At the r²SCAN level, a dilute Sr solute in hexagonal Ti₅Si₃ (pentatitanium trisilicide) in P6₃/mcm (remark: it replaces Ti; with a chemical potential of -0.71 eV for the replaced atom) shows a heat of solution with respect to the pure elemental solute of 2.83 eV.

According to r²SCAN, a dilute P solute in orthorhombic ScGe (scandium monogermanide) in Cmcm (remark: it replaces Ge; with a chemical potential of -0.61 eV for the replaced atom) has a heat of solution with respect to the pure elemental solute of -1.33 eV.

According to r²SCAN, a dilute Bi solute in L12 Mn3Ge in Pm-3m (remark: it replaces Ge; with a chemical potential of -0.48 eV for the replaced atom) has a heat of solution with respect to the pure elemental solute of 1.27 eV.

According to r²SCAN, a dilute Bi solute in Fe7C3 in Pnma (remark: it replaces Fe; with a chemical potential of 0.0 eV for the replaced atom) has a heat of solution with respect to the pure elemental solute of 4.90 eV.

At the r²SCAN level, a dilute Al solute in orthorhombic Pt₂ZrGa in Cmcm (remark: it replaces Ga; with a chemical potential of -0.72 eV for the replaced atom) shows a heat of solution with respect to the pure elemental solute of -1.18 eV.